Simulation summary

[the study of adsorption in HSE06 (starting from r²SCAN's structures)] hexagonal Pd6Cu7(0001) surface [P63/mmc] (remark: on one of two sides that nearly tie): adsorption energy of H by HSE06 = -0.36 eV, adsorption energy of H less that of CO by HSE06 = 1.04 eV
[the study of adsorption in HSE06 (starting from r²SCAN+rVV10's structures)] monoclinic BiAuTe(100) surface [C2/m]: adsorption energy of H by HSE06 = 0.34 eV, adsorption energy of Cl by HSE06 = -0.54 eV, adsorption energy of H less that of Cl by HSE06 = 0.89 eV